[r²SCAN] Rh2MnSi [P4/mmm, no. 123]: spontaneous magnetization = 1.08 T, spin polarization of the density of states at the Fermi level = 50 %
[r2SCAN+rVV10] Cs2AgPdBr5 [P4/mmm, no. 123]: principal EFG component Vzz at the Cs site = 3.32 ×10²¹ V/m², asymmetry parameter η of the Cs EFG tensor = 0.34, Cs quadrupolar coupling constant CQ (absolute value) = 0.275 MHz, highest Cs NQR frequency = 0.058 MHz, principal EFG component Vzz at the Ag site = -8.56 ×10²¹ V/m², asymmetry parameter η of the Ag EFG tensor = 0.00
[r2SCAN+D3] potassium periodate [I41/a, no. 88]: clamped-ion dielectric permittivity ε(∞) = 2.69
[r²SCAN] Ca4Pd [Ibam, no. 72]: absorption cross section per unit volume of a small sphere in water from 400 to 700 nm = 70 μm²/μm³, absorption cross section per unit volume of a small sphere in water from 700 to 1350 nm = 4.6 μm²/μm³
[r2SCAN+rVV10] C6H18Cl2N2O4 [P1, no. 1]: formation energy = -0.58 eV atom⁻¹
[r²SCAN] ScNbNi4Al2 [P4/mmm, no. 123]: density of states at the Fermi energy = 0.68 per eV per atom
[r²SCAN] Zn2InSb2 [I4/mmm, no. 139], -2.4% (110) biaxial strain: a-axis lattice constant = 4.064 Å, c = 15.14 Å, crystallographic density Dx = 6.504 g/cc, mean distance to the closest neighbouring atom = 2.862 Å, min. Sb–1NN distance = 2.723 Å, longest Sb bond length in the first coordination shell = 2.723 Å
[SG4] Rb2I2Br3Cl [R3m, no. 160]: volume = 36.9 Å³ per atom
[r²SCAN] La2AuO4 [I4/mmm, no. 139]: density of states at the Fermi energy = 0.060 per eV per atom
[r²SCAN] ordered ZnSe0.75S0.25 [P-43m, no. 215]: static εr = 9.3
[HSE06+SOC] SrTeS2 [C2/c, no. 15], electrons as charge carriers: highest power factor normalised by the relaxation time at room temperature with a Seebeck coefficient of magnitude no less than 100 microvolts per K = 5.6 ×10¹⁰ W/(m K² s), highest power factor normalised by the relaxation time at 600 K with a Seebeck coefficient of magnitude no less than 100 microvolts per K = 36 ×10¹⁰ W/(m K² s)
[r2SCAN+D4] Ba4SbTe2Cl [I4/mmm, no. 139], cell parameters taken from Sr4SbTe2Cl: calculated VBM–CBM gap = 0.31 eV
[r²SCAN] Zn4Ta2O9 [Pbcn, no. 60]: m*h,b = 1.4 m₀, effective mass of holes in the a direction = 1.8 m₀, c-axis hole mass mh,c = 1.8 m₀
[HSE] BaAuCrTe3 [P21/m, no. 11]: calculated smallest direct band-gap energy Eg,dir = 0.39 eV
[r2SCAN+rVV10] Pb(HF2)F3 [C2/c, no. 15]: calculated smallest direct band-gap energy Eg,dir = 3.02 eV, calculated band gap with SOC = 3.02 eV
[r2SCAN+rVV10] face-centered cubic Rh(111)/cubic LaCd(111) stack: work of separation per unit area = 3.66 J m-2, minimum interfacial distance = 2.61 Å, ΔΦ (Rh relative to LaCd) = 2.66 eV
[r²SCAN] Sr3FeN3 [P63/m, no. 176]: electron occupation of the 3d subshell per iron atom = 6.2, mean energy of the filled iron 3d states measured from the Fermi level = -4.03 eV, electron occupation of the 2p subshell per nitrogen atom = 4.5, mean energy of the filled nitrogen 2p states measured from the Fermi level = -3.65 eV
[HSE] YInTe2 [C2/m]: calculated smallest direct band-gap energy Eg,dir = 1.05 eV, calculated band gap with SOC = 0.93 eV, calculated minimum direct band gap with spin-orbit coupling = 0.93 eV
[r²SCAN] Y2AsSe [R-3m, no. 166]: modulus of rigidity (G) = 52.5 GPa, modulus of elasticity in tension = 129 GPa, lateral contraction ratio ν = 0.23, crystallographic density Dx = 5.65 g/cc, inverse volume compressibility = 80.9 GPa, elastic anisotropy (universal index) = 0.80
[r2SCAN+U] CaCo(SeO4)2 [R-3, no. 148]: site-averaged Co spin moment (incl. induced contributions) = 3 μB
[PET-OMat-S (machine-learned potential)] TaWMo2 [Cmmm, no. 65]: volume = 16.4 Å³ per atom
[HSE] LaPdAs [P-6m2, no. 187]: volume = 22.3 Å³ per atom
[r²SCAN] Sc3Sb2Se [Immm]: bulk elastic modulus = 74 GPa
[r²SCAN] LiRuIrSi [F-43m]: formation energy = -0.55 eV atom⁻¹
[HSE] α-germanium, V_Ge-H_i complex (remark: shallow levels aren't counted): most positive stable net charge = 0 e, lowest stable charge state q_min = -3 e
[r²SCAN] Sr2Pt3Zn4Sn [P-4m2]: bare plasma frequency ωpl = 4.47 eV, rms band velocity at the Fermi level = 7.19 ×10⁵ m/s, product of resistivity and mean free path = 18.6 ×10⁻¹⁶ Ω m², ħω_p,min = 2.81 eV, ħω_p (max) = 5.11 eV, resistivity × MFP along the best axis = 14.3 ×10⁻¹⁶ Ω m²
[r2SCAN+rVV10] Mg4CdTe5 [P3m1], interstitial C: binding energy (BE) of one additional C atom = -5.17 eV, effective volume of one added carbon atom = 11.9 Å³, net spin moment change of the simulation cell after inserting one carbon atom = 2 μB
[r²SCAN] Ti4SnPN2 [P-6m2, no. 187]: modulus of rigidity (G) = 100 GPa, modulus of elasticity in tension = 252 GPa, lateral contraction ratio ν = 0.26, crystallographic density Dx = 5.78 g/cc, inverse volume compressibility = 174 GPa, elastic anisotropy (universal index) = 0.16
[r²SCAN] La2PdGa4Al3 [P-4m2, no. 115]: average Bader volume of La = 23.0 Å³, average Bader volume of Pd = 22.4 Å³, average Bader volume of Ga = 24.0 Å³, average Bader volume of Al = 12.4 Å³
[r2SCAN+U] La2CoGeO6 [R-3]: principal EFG component Vzz at the O site = 6.28 ×10²¹ V/m², asymmetry parameter η of the O EFG tensor = 0.28, O quadrupolar coupling constant CQ (absolute value) = 3.89 MHz, highest O NQR frequency = 1.15 MHz
[r2SCAN+U] FeNbO3F [P21/m, no. 11], absolute temperature 300 K: phononic part of the thermal conductivity for heat flow along the crystallographic a axis = 2.3 W m-1 K-1, b-axis lattice thermal conductivity = 3.0 W m-1 K-1, lattice part of the thermal conductivity along c = 3.4 W m-1 K-1
[r2SCAN+U] barium manganese carbonate [R-3, no. 148], (01-12) facet, outermost layer O, subsurface C, O, O and BaMn: direction-averaged surface stress (tensile positive) = 0.6 N/m